According to r²SCAN+rVV10, C13H18N2O3Sn (P-1) has a formation energy of -0.19 eV per atom.